First-principles data

K2H6GeO6 (R-3, no. 148) / MACE-MPA-0 (machine-learned potential) / unit cell volume (hexagonal axes, 45 atoms) 472.3 Å³ / volume per atom 10.50 Å³
4Hb-TaS2 (P63/mmc) / r²SCAN+rVV10 / unit cell volume (Z = 4) 231.0 Å³ / volume per atom 19.25 Å³